We ran TM on a neutral indium vacancy in C2 In1 Nb4 O1 (P-6m2, hexagonal) (32-site supercell) and found that its electronic density of states near the Fermi level (within about 0.4 eV) is 0.408 states/eV per atom.
When I6 Mg2 Sr1 (C2/m, monoclinic) is calculated with LDA, the computed bandgap is 3.42 eV.